Within DFT-r2SCAN, the neutral Cd vacancy (V(Cd)) in tetragonal CdCu₂O₄ [I4₁/a] (Cd-rich) is found to have a defect formation energy (no ionic relaxation) of 6.56 eV and a total magnetic moment change ΔM of 2 μ_B. monoclinic Ni₇Ti₃ [C2/m] was studied in DFT-r2SCAN, where its ħω_p equals 2.27 eV, its Fermi velocity v_F (rms) equals 1.95 ×10⁵ m/s, its ρ_0 × λ equals 23.6 ×10⁻¹⁶ Ω m², its min. plasma freq. equals 1.12 eV, its maximum Drude plasma frequency equals 2.78 eV and its electrical resistivity times electron mean free path (ρ·λ) for transport along the best axis equals 15.4 ×10⁻¹⁶ Ω m². Within DFT-r2SCAN, tetragonal Mg₅Li₂S₆ [P4₂/nmc] is found to have a net magnetization of 0.0 μB/atom. orthorhombic BiBa₂SbSe₅ [Cmc2₁] was studied in r²SCAN+rVV10, where its Ba 5d projected DOS at the Fermi level (states/eV per Ba atom) equals 0.005, its Bi 6s projected DOS at the Fermi level (states/eV per Bi atom) equals 0.00, its Bi 6p projected DOS at the Fermi level (states/eV per Bi atom) equals 0.030, its Sb 5s projected DOS at the Fermi level (states/eV per Sb atom) equals 0.011, its Sb 5p projected DOS at the Fermi level (states/eV per Sb atom) equals 0.014 and its Se 4p projected DOS at the Fermi level (states/eV per Se atom) equals 0.014. monoclinic Pu₃MgBa₄O₁₂ [C2/m] was studied in DFT-r2SCAN, where its enthalpy of formation equals -3.2 eV per atom. Within r²SCAN+rVV10, monoclinic Sn₃Pb₂CaSe₆ [C2/m] is found to have an occupation n_6s per Pb atom of 1.9, a band center ε_6s − E_VBM of occupied Pb states of -7.86 eV, an occupation n_6p per Pb atom of 1.7, an occupation n_5s per Sn atom of 1.9, a band center ε_5s − E_VBM of occupied Sn states of -5.89 eV and an occupation n_5p per Sn atom of 1.7. tetragonal AuLa₂LiO₂Se₂ [P4̄m2] (+0.8% biaxial strain in the (001) plane) was studied in DFT-PBEsol, where its cell volume per atom equals 19 Å^3/atom. Within r²SCAN+rVV10, tetragonal BiSn₂In [I4/mmm] is found to have a Bi-site V_zz of -11.5 ×10²¹ V/m², an EFG asymmetry parameter η at the Bi site of 0.00, a magnitude of the Bi quadrupole coupling constant of 117 MHz and a highest Bi NQR frequency of 19.5 MHz. Within DFT-r2SCAN, tetragonal Au₄Cu₂Sr [I4/mmm] is found to have a DOS(E_F) of 0.36 per eV per atom. Within DFT (LDA), orthorhombic PbHgAg₂S₂Te₂ [Fmm2] is found to have a computed band-gap energy of 0.0 eV. orthorhombic Y₃Ge₅ was studied in DFT-r2SCAN, where its λ_ep equals 0.83, its share of the total EPC constant due to the three lowest-frequency phonon branches equals 30 %, its SC transition temperature (Tc) equals 4.8 K, its anisotropic T_c equals 5.4 K, its T_c^McMillan equals 5.2 K and its Allen–Dynes T_c equals 5.4 K. Within DFT-r2SCAN, BaSiO3 [R-3m] is found to have an average on-site force constant of Ba of 150 N/m, an average on-site force constant of Si of 408 N/m and an average on-site force constant of O of 233 N/m. Within DFT-r2SCAN, orthorhombic FeCaOSe [Pnma] is found to have an average Bader volume of Ca of 13.2 Å3, an average Bader volume of Fe of 13.1 Å3, an average Bader volume of O of 14.9 Å3 and an average Bader volume of Se of 33.9 Å3. trigonal ordered ZnTe₀.₅Se₀.₅ [P3m1] was studied in r²SCAN+rVV10, where its energy separation between the two highest valence bands equals 0.00 eV. Within DFT-PBEsol, monoclinic CdPbBaO₂Br₂ [Cm] is found to have a static dielectric constant ε_0 of 14. orthorhombic Ir₃Rh₂Mo₃ [Immm] was studied in DFT-r2SCAN, where its enthalpy of formation equals -0.3 eV per atom. Within DFT-r2SCAN, Co2NbIn [Fm-3m] is found to have a net magnetization of 0.5 μB/atom. Sr2CaZn [P4mm] was studied in DFT-r2SCAN, where its nearest-neighbour Ca–Zn distance equals 3.21 Å and its nearest-neighbour Sr–Zn distance equals 3.40 Å. Within r²SCAN+rVV10 with HSE06 band edges, tetragonal Ca₄As₂O(001) on a trigonal ZrSe₂(0001) substrate is found to have a valence band offset of Ca₄As₂O with respect to ZrSe₂ of 0.368 eV and a conduction band offset of Ca₄As₂O with respect to ZrSe₂ of 1.38 eV. A Ge-on-La antisite defect (Ge(La)) in hexagonal CuLa₃GeS₇ [P6₃] (in the growth that favours it most) was studied in r²SCAN with HSE06 band edges, where its defect formation energy E^f for a mid-gap Fermi level equals 1.00 eV. Within r²SCAN and r²SCAN+rVV10, orthorhombic AgTbBaTe₃ [Cmcm] is found to have a maximum polar LO phonon wavenumber of 157 cm-1. Within HSEsol, KNaSrCaI6 [R3] (-2% uniaxial strain along [11-20]) is found to have a computed direct band gap of 4.948 eV. Within DFT-r2SCAN, tetragonal InRh₂Sc₃ [P4/mmm] is found to have a position of the reflectivity dip of 390 nm and a reflectance at the dip of 36 %. monoclinic MnSb₂F₈ [C2/m] was studied in r²SCAN+U+rVV10, where its effective mass of holes at 23° to the ab-plane normal equals 6.7 m0, its effective mass of holes in the b direction equals 7.9 m0 and its m_h* at 2° from [101̄] equals 34 m0. Within DFT-HSE06, monoclinic NpCuAg₂O₆ [C2/m] is found to have a computed minimum vertical gap between the valence and conduction bands of 1.06 eV, a bandgap calculated with spin–orbit coupling (SOC) of 0.67 eV and a computed min. direct gap (incl. SOC) of 1.05 eV. Within DFT-PBEsol, Rb2SrCd2S4 [C2/m] is found to have a wavenumber of the lowest-lying optical phonon at the Brillouin zone centre (negative if imaginary) of 46.02 cm-1, a mean electronic dielectric constant ε_∞ of 4.581 and a directionally averaged long-wavelength refractive index of 2.140. Within DFT-r2SCAN, tetragonal GaIrRhTa [I4̄m2] is found to have a CIELAB lightness L* of 77, a colour parameter a* of 0.00, a colour coordinate b* of -2 and a C*_ab of 2. Within DFT-r2SCAN, Zn3Be3Se4S2 [I-42d] is found to have a theoretical density of 4.45 g/cc, a ΔE vs. competing phases of 47 meV per atom and a cohesive energy per atom of 3.60 eV per atom. Fr2MoCl6 [Fm-3m] was studied in r²SCAN+U+rVV10, where its enthalpy of formation equals -1.7 eV per atom. Within r²SCAN+rVV10, CoNbTe2 [P21/c] is found to have a net magnetization of 0.0 μB/atom. Within DFT-r2SCAN, tetragonal Co₄FeTi₃ [P4/mmm] is found to have a spontaneous magnetization of 0.84 T and a spin polarization P at the Fermi energy of 56 %. Within DFT-r2SCAN, monoclinic NpAgSr₂O₆ [C2/m] is found to have an absolute local spin moment on Ag including SOC of 0.40 μ_B and an absolute local spin moment on Np including SOC of 1.00 μ_B.